Computed values

A (0 0 1)-oriented surface of monoclinic BTO in #11 (6.3 Å thick film) was studied in DFT-r2SCAN, where its surface ionization potential (IP) equals 5.33 eV.
A (11-20)-oriented surface of rhombohedral magnesium orthotellurate in #148 was studied in DFT-r2SCAN, where its surface ionization potential (IP) equals 5.79 eV.
A (1 1 0)-oriented surface of cubic HfSeTe in #216 (11.0 Å thick film) was studied in HISS, where its surface ionization potential (IP) equals 5.79 eV.
Within DFT-r2SCAN, a (3 1 -1)-oriented surface of monoclinic Hf<sub>2</sub>ZrO<sub>6</sub> in #14 is found to have a surface ionization potential (IP) of 6.78 eV.